{"compound": "HoS2Tl", "space_group": "R-3m, no. 166", "method": "r²SCAN+rVV10", "electrons per atom (filled shells, Tl 6s)": 1.9, "band centre from the valence band top (filled shells, Tl 6s) [eV]": -4.63, "electrons per atom (filled shells, Tl 6p)": 0.9, "electrons per atom (filled shells, Ho 5d)": 1.8, "electrons per atom (filled shells, S 3p)": 4.7, "band centre from the valence band top (filled shells, S 3p) [eV]": -2.65}
{"compound": "CaKO4PbRb", "space_group": "P2/m, no. 10", "method": "r2SCAN meta-GGA", "volume [Å³/atom]": 16}